According to r2SCAN+rVV10 shifted to the HSE06 gap, monoclinic Ge(SO4)2·2H2O in P21/c, monoclinic has a RI at 589 nm (24° from the c axis) of 1.63, a nb(589 nm) of 1.66 and an index of refraction at 589 nm along a principal axis tilted 42° from a of 1.67.
According to HSE06, monoclinic Er2TbTl3Te6 in C2/m, monoclinic (remark: 4f levels left out) has a calculated minimum direct band gap of 1.55 eV, a calculated band gap in the presence of spin-orbit coupling of 0.83 eV and a calculated Eg^dir (with SOC) of 1.30 eV.
At the r2SCAN+rVV10 level, C16H20N10O8Zn in P-1 shows a C45 of -1.0 GPa, a C46 of -0.7 GPa and a C56 of -0.4 GPa.
At the r2SCAN level, triclinic Na2Zn(SeO4)2·2H2O in P-1, triclinic shows a C44 of 25.5 GPa, a C55 of 23.1 GPa, a C66 of 21.2 GPa, a C14 of 4.0 GPa, a C15 of 0.8 GPa and a C16 of -11.6 GPa.
According to r2SCAN+rVV10, double perovskite YbNaCs2Cl6 has an electron effective mass for density of states calculations of 16 mₑ, a 300 K effective density of conduction-band states NC of 1.6e+21 cm^-3, an effective mass of holes of 4.9 mₑ, an effective hole mass for density of states calculations of 8.8 mₑ, a Nv at room temperature of 6.6e+20 cm^-3 and an energy offset ΔE to the next same-spin valence band of 0.00 eV.
According to r2SCAN+rVV10, amorphous Sn65Zn35 oxide (remark: a learned potential made the glass; this method failed its lab check; its conductivities tend to be low) has a κAF(100 K) of 0.447 W m⁻¹ K⁻¹, a κAF(150 K) of 0.594 W m⁻¹ K⁻¹, a κAF(200 K) of 0.696 W m⁻¹ K⁻¹, a κAF(250 K) of 0.767 W m⁻¹ K⁻¹, a κAF(400 K) of 0.879 W m⁻¹ K⁻¹ and a κAF(500 K) of 0.913 W m⁻¹ K⁻¹.
At the r2SCAN level, GdYAg2Se4 in Cmm2 shows a me* of 0.42 mₑ.
At the r2SCAN+U+rVV10 level, orthorhombic Ti2I3Cl in Pmn21, orthorhombic shows a principal EFG component Vzz at the Cl site of -3.25 ×10²¹ V/m², an asymmetry parameter η of the Cl EFG tensor of 0.48, an absolute value of eQV_zz/h at the chlorine nucleus of 6.42 MHz and a highest-frequency Cl NQR line of 3.33 MHz.